- monoclinic SiO2 (C2), ε_[100] = +1.5%, uniaxial: non-SCC DFTB (tight binding) energy relative to the unstrained cell 0.709 meV/atom, uniaxial stress, positive in tension 0.959 GPa
- orthorhombic CoNiFeCu (Pmm2), ε_biax = +1.5% in the (001) plane: EAM (force field) energy relative to the unstrained cell 3.536 meV/atom, mean in-plane stress, positive in tension 3.247 GPa
- half-Heusler NbIrGe (F-43m), -1.5% uniaxial strain along [111]: PET-OMat-S (machine-learned potential) energy relative to the unstrained cell 2.799 meV/atom, uniaxial stress, positive in tension -3.331 GPa
- orthorhombic Ba3SrHf4O12 (Amm2), ε_biax = +1.2% in the (001) plane: PET-MAD-S 1.6 (machine-learned potential) energy relative to the unstrained cell 3.956 meV/atom, mean in-plane stress, positive in tension 3.667 GPa